Simulation summary

At the r2SCAN level, Bi2CuIrO8 (Cmmm) shows a Curie temp. of 109 K, a T_ord (mean field) of 136 K, a Curie–Weiss θ of 56 K and a spin-wave bandwidth of 188 meV. At the r2SCAN level, Ba2 Ir1 La1 O6 (C2/m) shows a Curie temp. of 246 K, a T_ord (mean field) of 314 K, a Curie–Weiss θ of 314 K and a spin-wave bandwidth of 113 meV.